Computed values

formula & symmetry & theory & result \\
\hline
InGaBi2S2 & Cm, monoclinic & rVV10 & unit cell volume 352.1 Å³; number of formula units Z 2 \\
ScSiS & P4/nmm, tetragonal & r²SCAN & unit cell volume (6 atoms) 104.0 Å³ \\
PtTeS & P3m1, trigonal & HSE06+D3(BJ) & unit cell volume 58.10 Å³; number of formula units Z 1 \\
MoWRu4Co2 & P-6m2, hexagonal & GGA-PBE & unit cell volume (8 atoms) 110.0 Å³; volume per atom 13.75 Å³ \\
BP & R-3m & GGA-PBEsol & unit cell volume (hexagonal axes) 139.1 Å³; number of formula units Z 6 \\
La2Au3Ga & Pmm2 & OFR2 & unit cell volume (6 atoms) 138.8 Å³; volume per atom 23.13 Å³ \\
CdPb2As2 & R-3m, rhombohedral & DFT-LDA & unit cell volume (hexagonal axes) 373.0 Å³; number of atoms in the cell 15 \\
TaPd6Al & P4/mmm, tetragonal & HSE & unit cell volume (8 atoms) 118.4 Å³ \\
Sr3AuN & Pm-3m & HSE & unit cell volume (Z = 1) 139.0 Å³ \\
rock-salt aluminum arsenide & Fm-3m, cubic & GFN1-xTB (tight binding) & unit cell volume 132.6 Å³; number of atoms in the cell 8 \\
tantalum monoboride & Cmcm, orthorhombic & GGA-PBE & unit cell volume 90.88 Å³; number of atoms in the cell 8 \\
KLiAl2Sb2 & P3m1, trigonal & r²SCAN & unit cell volume 166.7 Å³; number of formula units Z 1 \\